{"compound": "tetragonal nickel cobalt chromium oxide (NiCoCrO₄)", "space_group": "P4₁22", "method": "r²SCAN+U", "O 2p PDOS per atom integrated over occupied states": 5.1, "DOS-weighted average of E − E_VBM over occupied O 2p states [eV]": -4.11}
{"compound": "monoclinic Be₂Ge₂AsP₃", "space_group": "C2", "method": "derived from HSE06 and from an estimate of the branch point (r²SCAN)", "shifted CNL position E_CNL − EC [eV]": -1.149}
{"compound": "rhombohedral intermetallic SrIn", "space_group": "R3̄m", "system": "started as CuPt type", "method": "DFT (PBEsol)", "bulk modulus [GPa]": 25}
{"compound": "monoclinic C₂H₄Sb₄", "space_group": "P2₁/c", "method": "optB88-vdW", "N(E) within ~0.4 eV of EF [states/eV per atom]": 0.149}
{"compound": "C24H16Cl2CuN2O4", "space_group": "P-1", "method": "r²SCAN+rVV10", "elastic stiffness constant C24 [GPa]": -1.0, "elastic stiffness constant C25 [GPa]": -0.5, "elastic stiffness constant C26 [GPa]": -28.6, "elastic stiffness constant C34 [GPa]": 1.2, "elastic stiffness constant C35 [GPa]": 11.7, "elastic stiffness constant C36 [GPa]": 3.0}
{"compound": "tetragonal Sr₂Bi₂Ti₂OF₂", "space_group": "I4/mmm", "method": "HSE06 hybrid DFT", "max. abs. magnetic moment per Ti atom (within atomic spheres) [μ_B]": 0.67}
{"compound": "trigonal rubidium silver chromium bromide (RbAgCrBr₆)", "space_group": "P312", "method": "r²SCAN+U+rVV10", "silver site moment [μ_B]": -0.28, "chromium site moment [μ_B]": 2.90, "bromine site moment [μ_B]": -0.11}
{"compound": "monoclinic intermetallic Ca₂Au₃Zn₂", "space_group": "C2/m", "method": "r2SCAN meta-GGA", "density of states at the Fermi energy including spin-orbit interaction [per eV per atom]": 0.46}